* Sr2HfVO6 in C2/m, no. 12: r2SCAN+U electrons per atom (filled shells, Hf 5d) 1.8, band centre from the valence band top (filled shells, Hf 5d) -4.29 eV, electrons per atom (filled shells, V 3d) 2.9, band centre from the valence band top (filled shells, V 3d) -3.61 eV, electrons per atom (filled shells, O 2p) 5.1, band centre from the valence band top (filled shells, O 2p) -3.32 eV
* ZrNb7 in R-3m: r2SCAN electrons per atom (filled shells, Zr 4d) 3.1, band centre from the Fermi level (filled shells, Zr 4d) -1.56 eV, electrons per atom (filled shells, Nb 4d) 4.2, band centre from the Fermi level (filled shells, Nb 4d) -1.61 eV
* Cs2GaBSe4 in C2, no. 5: r2SCAN+rVV10 electrons per atom (filled shells, Cs 5p) 6.0, band centre from the valence band top (filled shells, Cs 5p) -8.16 eV, electrons per atom (filled shells, Ga 4s) 1.0, band centre from the valence band top (filled shells, Ga 4s) -6.87 eV, electrons per atom (filled shells, Ga 4p) 1.8, electrons per atom (filled shells, B 2p) 2.3
* Y2SnN in P63/mmc, no. 194: r2SCAN electrons per atom (filled shells, N 2p) 4.1, band centre from the Fermi level (filled shells, N 2p) -3.80 eV
* Ba2Au5Sb3 in Ibam, no. 72: r2SCAN+rVV10 electrons per atom (filled shells, Ba 5p) 6.0, band centre from the Fermi level (filled shells, Ba 5p) -13.73 eV, electrons per atom (filled shells, Au 5d) 9.7, band centre from the Fermi level (filled shells, Au 5d) -4.65 eV, electrons per atom (filled shells, Sb 5s) 1.8, band centre from the Fermi level (filled shells, Sb 5s) -9.64 eV
* NaAgMoBr6 in P-31c, no. 163: r2SCAN+U+rVV10 electrons per atom (filled shells, Ag 4d) 9.9, band centre from the valence band top (filled shells, Ag 4d) -2.14 eV, electrons per atom (filled shells, Mo 4d) 4.5, band centre from the valence band top (filled shells, Mo 4d) -3.34 eV, electrons per atom (filled shells, Br 4p) 5.4, band centre from the valence band top (filled shells, Br 4p) -2.19 eV
* Ca2MnIr3 in R-3m, no. 166: r2SCAN electrons per atom (filled shells, Mn 3d) 5.6, band centre from the Fermi level (filled shells, Mn 3d) -3.00 eV, electrons per atom (filled shells, Ir 5d) 8.3, band centre from the Fermi level (filled shells, Ir 5d) -2.55 eV
* MgRh3B in Pm-3m, no. 221: r2SCAN electrons per atom (filled shells, Rh 4d) 8.3, band centre from the Fermi level (filled shells, Rh 4d) -2.50 eV, electrons per atom (filled shells, B 2p) 2.5, band centre from the Fermi level (filled shells, B 2p) -4.41 eV